Simulation summary

Within optB88-vdW, the neutral point defect Yᵢ in MgY₃N [Pm3̄m, cubic] (periodic cell with 40 atoms) is found to have a density of states within about 0.4 eV of the Fermi level of 0.762 states/eV per atom. Within DFT (LDA), Mn₃Se₄ [Fd3̄m, cubic] (remark: not the ground state; doubtful: the result may owe much to the strain of another method's geometry) is found to have a density of states within about 0.4 eV of the Fermi level of 0.510 states/eV per atom, a spin polarisation near the Fermi level of 58.54 % and a largest spin moment on one atom of 4.604 μB.